{"compound": "HfTiS4", "space_group": "Pc, monoclinic", "method": "DFT (r2SCAN)", "volume of the conventional unit cell [Å³]": 228.7, "number of formula units Z": 2}
{"compound": "Tl2Li3I5", "space_group": "C2/m, monoclinic", "method": "DFT (PBEsol)", "volume of the conventional unit cell [Å³]": 650.1, "number of atoms in the cell": 20}
{"compound": "In2GaBSbP3", "space_group": "Pmm2, orthorhombic", "method": "DFT (PBEsol)", "volume of the conventional unit cell (8 atoms) [Å³]": 175.6}
{"compound": "CdHfN2", "space_group": "P3m1", "method": "DFT (r2SCAN)", "volume of the conventional unit cell (Z = 1) [Å³]": 54.55}
{"compound": "GaAlNAs", "space_group": "P3m1, trigonal", "method": "DFT (PBEsol)", "volume of the conventional unit cell (4 atoms) [Å³]": 65.90, "volume per atom [Å³]": 16.47}
{"compound": "TmNi2Al3", "space_group": "P6/mmm", "method": "DFT (PBE)", "volume of the conventional unit cell (18 atoms) [Å³]": 281.5, "volume per atom [Å³]": 15.64}
{"compound": "BaSrAgBi", "space_group": "F-43m, cubic", "method": "DFT (r2SCAN)", "volume of the conventional unit cell (Z = 4) [Å³]": 558.3, "volume per atom [Å³]": 34.89}
{"compound": "KMo2O4", "space_group": "P-1, triclinic", "method": "hybrid DFT (HSE06)", "volume of the conventional unit cell (14 atoms) [Å³]": 193.6}
{"compound": "CaNi4SiP2", "space_group": "P4/mmm, tetragonal", "method": "AM05", "volume of the conventional unit cell [Å³]": 104.9, "number of formula units Z": 1, "volume per atom [Å³]": 13.12}
{"compound": "Zn3HgTe4", "space_group": "P-43m", "method": "MACE-MPA-0 (machine-learned potential)", "volume of the conventional unit cell [Å³]": 252.3, "number of atoms in the cell": 8}
{"compound": "ZrTiCuIn", "space_group": "P4mm, tetragonal", "method": "MACE-MPA-0 (machine-learned potential)", "volume of the conventional unit cell [Å³]": 73.02, "number of formula units Z": 1}
{"compound": "BaPt2Sb2", "space_group": "I4/mmm, tetragonal", "method": "SG4", "volume of the conventional unit cell [Å³]": 243.8, "number of atoms in the cell": 10}
{"compound": "Ag2AuSn", "space_group": "Pm, monoclinic", "method": "DFT (PBE)", "volume of the conventional unit cell (Z = 2) [Å³]": 157.2}
{"compound": "Fe3Ni7", "space_group": "C2/m, monoclinic", "method": "DFT (r2SCAN)", "volume of the conventional unit cell (Z = 2) [Å³]": 218.7}
{"compound": "V3CoNi2", "space_group": "P4/mmm, tetragonal", "method": "DFT (r2SCAN)", "volume of the conventional unit cell (Z = 1) [Å³]": 69.60}
{"compound": "Mg3Y3Ir2Au", "space_group": "P-62m, hexagonal", "method": "DFT (r2SCAN)", "volume of the conventional unit cell (9 atoms) [Å³]": 189.6}